Calculated properties

Q: What does r2SCAN+rVV10 give for AgTiVO5 (space group P-1)?
A: The volume of the conventional unit cell is 383.0 Å³ and the number of atoms in the cell is 32.

Q: What does r²SCAN give for T2-MgAl2C2 (space group P-3m1)?
A: The cell volume is 56.75 Å³ and the number of formula units Z is 1.

Q: What does MACE-MPA-0 (machine-learned potential) give for CdSnAsSb (space group Cc)?
A: The cell volume V (16 atoms) is 520.2 Å³.

Q: What does r²SCAN give for TiPt₈ (space group #139)?
A: The unit cell volume (Z = 2) is 272.7 Å³ and the volume per atom is 15.15 Å³.